DFT results

CrMnAs$_{2}$ (Pmn2$_{1}$) by OFR2 → unit cell volume (8 atoms) 123.0 Å³
LiURuO$_{6}$ (P$\bar{3}$1c) by r²SCAN+U → cell volume V 204.7 Å³, number of formula units Z 2
HfZr$_{2}$Pd$_{2}$Cu$_{2}$As$_{4}$ (Pm) by DFT-r2SCAN → volume of the unit cell (Z = 1) 194.0 Å³, volume per atom 17.64 Å³
fluorite-type CoSi2 (Fm-3m) by CHGNet 0.3.0 (machine-learned potential) → cell volume (12 atoms) 154.3 Å³